First-principles data

r2SCAN and r2SCAN+rVV10 gives BaI₂ (barium iodide) (space group P-62m, no. 189) an ordinary refractive index of 2.046 and a nc of 2.014.

r²SCAN predicts that Ba₂MgAs₂ (space group Cmc2₁, no. 36) has a refractive index for light polarized along the a axis of 2.850, a refractive index nb (E ∥ b) of 2.773 and a nc of 2.873.